First-principles data

| crystal | space group | method | result |
|---|---|---|---|
| CsAgBaCl4 | P21/m | r2SCAN+rVV10 | conduction-band density-of-states effective mass 0.48 m₀; effective DOS N_c (T = 300 K) 8.4e+18 cm⁻³; energy offset of the second conduction band from the first 1.15 eV; effective mass of a hole (m*_h) 2.2 m₀; hole DOS effective mass 5.3 m₀; N_V (300 K) 3.1e+20 cm⁻³ |
| Cs2PuI4Cl2 | C2/m | r2SCAN+rVV10 | conduction-band density-of-states effective mass 20 m₀; effective DOS N_c (T = 300 K) 2.2e+21 cm⁻³; CB1–CB2 separation within the CBM spin channel 0.21 eV; effective mass of a hole (m*_h) 1.8 m₀; hole DOS effective mass 5.1 m₀; N_V (300 K) 2.9e+20 cm⁻³ |